Crystal	Space group	Functional	Result
CaY4Pt5	No. 123	DFT (PBEsol)	volume of the conventional unit cell (Z = 1) 206.1 Å³
Rb2TlCu2Cl6	No. 2	r2SCAN+rVV10	volume of the conventional unit cell 630.3 Å³; number of formula units Z 2; volume per atom 28.65 Å³
LaPt2Ga	No. 63	DFT (PBE)	volume of the conventional unit cell 320.3 Å³; number of formula units Z 4
tetragonal rutile stannic oxide	-	DFT (PBEsol)	volume of the conventional unit cell (6 atoms) 73.45 Å³
Ca5Pt2Ag	I4/mcm	DFT (r2SCAN)	volume of the conventional unit cell (32 atoms) 864.6 Å³
C2H6Te2	No. 19	r2SCAN+D3(BJ)	volume of the conventional unit cell 571.2 Å³; number of atoms in the cell 40; volume per atom 14.28 Å³
PtCd	No. 123	DFT (r2SCAN)	volume of the conventional unit cell 34.02 Å³; number of formula units Z 1
calcium scandium germanate garnet	-	DFT (r2SCAN)	volume of the conventional unit cell 1958 Å³; number of atoms in the cell 160